- Mn$_{4}$Mo in I4/m: DFT-PBEsol (remark: without LO-TO splitting) top zone-centre optical mode 273 cm-1
- Mn$_{2}$O$_{5}$Sn$_{2}$ in Pc: r2SCAN+U+rVV10 calculated min. direct gap 1.46 eV
- PdPtScY in F$\bar{4}$3m: DFT (r2SCAN) minimum scandium–palladium bond distance d$_{min}$ 2.94 Å, minimum yttrium–palladium bond distance d$_{min}$ 2.94 Å, minimum yttrium–platinum bond distance d$_{min}$ 2.94 Å
- Si$_{6}$V$_{2}$W in C222: hybrid DFT (HSE06) calculated bandgap 0.00 eV